Calculated properties

crystal & space group & case & functional & remark & result & measured \\
\hline
trigonal ZnMnSe2 & P3m1, #156 & biaxial ε_∥ = -0.8%, (11-20) plane & MACE-MPA-0 (machine-learned potential) & - & strain energy 0.704 meV/atom; average of the two in-plane principal stresses (tension taken as positive) -0.559 GPa & - \\
orthorhombic ordered W0.25Mo0.75S2 & Pmm2, #25 & neutral Mo vacancy (site 1 of 3), supercell size: 24 atoms & r2SCAN+D3(BJ)-ATM & doubtful: the moment doesn't fit the electron count, so bands are partly filled on this k-mesh & total spin magnetic moment of the cell 2.674 μB; maximum atom-resolved spin moment 0.216 μB & - \\
Li2NiB3 & P21/m & no spin & r2SCAN meta-GGA & - & formation energy per atom -0.11 eV/atom & - \\
tetragonal V3HfN4 & P4/mmm, #123 & - & DFT (PBE) & - & near-Fermi-level density of states (DOS, window half-width ≈ 0.2 eV) 0.852 states/eV per atom & - \\
monoclinic BeLiB4N5 & C2/c, #15 & - & HSE06 hybrid DFT & - & calculated E_gap 5.17 eV & - \\
WTa2N3 & - & thin (10-10)-oriented layer, ca. 9 Å thick, in the ordered crystal's own setting, outermost N sites occupied by As & DFT (PBE) & - & calculated E_gap 0.00 eV & - \\
Li2CdTeI2 & Imm2 & - & HSE06 hybrid DFT & - & calculated E_g (direct) 3.30 eV & - \\
monoclinic SnCs4SeCl4 & C2/m, #12 & - & r2SCAN+rVV10 & - & density 3.99 g/cm^3; E_hull (compound itself excluded from the hull) 93 meV/atom; cohesive energy of the solid 3.33 eV/atom & - \\
EuPt2Al2 & I4/mmm & - & DFT (PBEsol) & - & f-electron excitation energy to the unoccupied bands in the Hubbard-I approximation 0.3 eV & - \\
AlB2-type TiB2 & P6/mmm & at 1.5 GPa & r2SCAN meta-GGA & - & basal-plane resistivity due to electron-phonon scattering at 300 K 6.256 micro-ohm cm; phonon resistivity ρ_ph parallel to c at T = 300 K 7.908 micro-ohm cm; λ_ep 0.125; electronic mean free path ℓ at 300 K 38.20 nm & TiB2 (P6/mmm) at ambient pressure: resistivity 6.7 μΩ cm (single crystal, 298 K, 16.5 and 90 deg orientation to growth axis), resistivity 6.5 μΩ cm (single crystal, along c, 293 K) \\
monoclinic AuKCl3 & C2/m, #12 & - & HSE06 hybrid DFT & - & calculated E_gap 1.37 eV & - \\
trigonal ordered AlP0.5Sb0.5 & P3m1, #156 & biaxial ε_∥ = -4.5%, (0001) plane & PBE+D3(BJ) & - & atomic volume 22.7 Å^3/atom & - \\
trigonal PdNi2O3 & P-3m1, #164 & transition: Néel & PBE force theorem & - & θ_CW (magnetic force theorem) -451 K; magnon bandwidth from the magnetic force theorem 453 meV; magnon velocity from the magnetic force theorem 125.6 km/s & - \\
orthorhombic TcHoB2 & Pnma, #62 & - & a learned potential, quasi-harmonic to first order, on a structure that the potential relaxed and DFT didn't & - & mean linear thermal expansivity at 300 K calculated with a machine-learned force field (MLFF) 6.1 10⁻⁶/K; mean α_L (ML potential, 300–1000 K) 7.2 10⁻⁶/K; mean Grüneisen constant at 300 K using a machine-learned force field 1.40; thermal pressure coefficient αK_T at 300 K (MLIP) 3.60 MPa/K; α_a(300 K) from a machine-learned interatomic potential 6.5 10⁻⁶/K; linear thermal expansion coefficient along the b axis at 300 K from a machine-learned potential 6.0 10⁻⁶/K & - \\
cubic Th3Sb4 & I-43d, #220 & - & r2SCAN+rVV10 & - & density 9.40 g/cm^3; E_hull (compound itself excluded from the hull) -95 meV/atom; cohesive energy of the solid 5.43 eV/atom & - \\
K2Fe2O(BO3)2 & P321 & - & r2SCAN meta-GGA & - & formation energy per atom -2.15 eV/atom & - \\